{"compound": "CdSrH2O2F2", "space_group": "Pm", "method": "PBEsol", "volume of the conventional unit cell [Å³]": 102.0, "number of formula units Z": 1}